First-principles data

VMnRuGa (P4mm)
functional: r2SCAN meta-GGA
net moment: 0.52 μB per atom

Tl4MnSnF12 (R-3m), -0.5% biaxial strain in the (0001) plane
functional: r2SCAN meta-GGA
net moment: 0.17 μB per atom

Ti2W2AgCu5 (P4mm)
functional: r2SCAN meta-GGA
net moment: 0.06 μB per atom

L12 Ni3Al
functional: r²SCANh
net moment: 0.26 μB per atom
measured: saturation moment per atom = 0.0575 μB (L12)

LaRuSi2 (P21/m)
functional: r2SCAN meta-GGA
net moment: 0.00 μB per atom

perovskite YRuO3
functional: r2SCAN meta-GGA
net moment: 0.20 μB per atom

Ti4NbCo (P4/mmm)
functional: r2SCAN meta-GGA
net moment: 0.09 μB per atom

RbGe2VCl8 (P-1)
functional: r²SCAN+U+rVV10
net moment: 0.17 μB per atom

VRuIrGa (F-43m), (110) facet, 6.4-Å-thick slab
functional: vdW-DF-cx
net moment: 0.00 μB per atom

δ-TaNi3
functional: r2SCAN meta-GGA
net moment: 0.00 μB per atom

VNiPt2 (Pmmn)
functional: r2SCAN meta-GGA
net moment: 0.00 μB per atom

SrThN2 (R-3m)
functional: r2SCAN meta-GGA
net moment: 0.00 μB per atom

FeTaTe2 (P21/c)
functional: r²SCAN+rVV10
remark: the magnetic order is undecided
net moment: 0.50 μB per atom

IrCo2Cu2Al (Imm2)
functional: HSEsol
net moment: 0.79 μB per atom

Mn2RuC6As6 (P-31m)
functional: PBEsol+SOC
net moment: 0.67 μB per atom

BaSr2NiO4 (C2/c)
functional: r²SCAN+rVV10
net moment: 0.25 μB per atom

BaThSc2PtGeN (P4/nmm)
functional: r2SCAN meta-GGA
net moment: 0.00 μB per atom

BaRh2Zn3 (Cmcm)
functional: r²SCAN+rVV10
net moment: 0.00 μB per atom

CaF2 (Fm-3m)
functional: r²SCAN+rVV10
net moment: 0.00 μB per atom

CaLaTe2 (P63/mmc)
functional: r²SCAN+rVV10
net moment: 0.00 μB per atom

Ag2CrS2F (P-3m1)
functional: r2SCAN meta-GGA
net moment: 0.00 μB per atom

VNi2Si2 (I4/mmm)
functional: WC
net moment: 0.17 μB per atom

NaAuGa3 (I4mm)
functional: r²SCAN+rVV10
net moment: 0.00 μB per atom

MgSc2O4 (Pbam)
functional: r2SCAN meta-GGA
net moment: 0.00 μB per atom